First-principles data

| Compound | Space group | System | Method | Remark | Result |
|---|---|---|---|---|---|
| Yb8Cl17 | C2/c | - | r2SCAN | - | calculated band gap E_g of the nonmetallic spin channel 2.22 eV |
| HfSn₂SiO₈ | Cmmm | - | PBEsol | - | hole effective mass m_h* harmonically averaged over directions 1.808 m_0; Hill-averaged shear modulus G_H 109.9 GPa; E_Hill 282.1 GPa; Poisson's ratio from the Hill-averaged bulk and shear moduli 0.283; polycrystalline longitudinal elastic wave velocity v_l 7.135 km/s |
| Ga₂In₄As₃Sb₃ | P1 | neutral indium vacancy (site 3 of 4), supercell size: 36 atoms, reference: pure elements | SCAN+rVV10 | doubtful: it includes the strain energy of another functional's geometry | energy of formation 3.1 eV |
| FeGeAsO | P4/nmm | - | r²SCAN+SOC | - | MAE per unit volume -2.70 MJ/m³; magnetic anisotropy energy (MAE) -1.3 meV per magnetic atom |
| Nb₃Sc₂Ge₄ | Pnma | - | r2SCAN | - | Bader volume averaged over Sc sites 11.5 Å3; Bader volume averaged over Nb sites 16.1 Å3; Bader volume averaged over Ge sites 21.9 Å3 |
| MoMn₂CaBa₄O₁₂ | R3m | - | r²SCAN+U and HSE06 | - | static dielectric constant ε_0 22 |
| PtRh₃Y₄ | P4/mmm | - | r²SCAN+SOC | - | average DOS within approximately ±0.4 eV of the Fermi level 0.468 states/eV per atom |
| SnMg₇O₈ | R3̄m | - | r2SCAN | - | cell volume per atom 10 Å³ per atom |
| LaPd2Al9 | I41/amd | - | r2SCAN | - | main component V_zz of the EFG tensor at La -1.66 ×10²¹ V/m²; η_Q(La) 0.00; magnitude of the La quadrupole coupling constant 8.25 MHz; highest La NQR frequency 1.77 MHz; main component V_zz of the EFG tensor at Pd 1.95 ×10²¹ V/m²; η_Q(Pd) 0.14 |
| SrLa5F17 | P1 | - | r2SCAN | signs depend on the cell's orientation | piezoelectric stress constant (e21) -0.03 C m⁻²; piezoelectric stress constant (e22) 0.02 C m⁻²; piezoelectric stress constant (e23) 0.09 C m⁻²; piezoelectric stress constant (e24) -0.33 C m⁻²; piezoelectric stress constant (e25) -0.02 C m⁻²; piezoelectric stress constant (e26) 0.01 C m⁻² |
| Sr2Cu4AlSi | P-3m1 | - | r2SCAN | metallic, and in good metals electrons carry most of the heat | B/G 2.02; longitudinal wave velocity 4.64 km/s; transverse wave speed c_T 2.53 km/s; average elastic wave velocity v_m 2.82 km/s; T_D 308 K; κ_min 0.73 W/m·K |
| Pb₃RaCl₈ | Pm3̄m | - | r²SCAN+rVV10 | - | energy above the convex hull 44 meV per atom; cohesive energy 3.59 eV atom⁻¹; mass per unit volume 5.27 g/cm³; formation enthalpy with spin-orbit coupling -1.712 eV atom⁻¹ |
| CaGdO2 | R-3m | - | r2SCAN | - | largest spin magnetic moment in an atom-centered sphere 6.96 μB |
| SnHg₂SiAs₄ | C2 | - | r2SCAN | - | calculated band gap E_g 0.0 eV |
| Ni₂Fe₅Mn | Pmmm | - | r2SCAN | - | average DOS within approximately ±0.2 eV of the Fermi level 0.568 states/eV per atom; DOS spin polarization near E_F -48.78 %; maximum atom-resolved spin moment 3.564 μB |
| C₁₂H₈Cl₂CuN₄ | P2₁/c | - | r²SCAN+rVV10 | - | calculated band gap E_g 1.5 eV |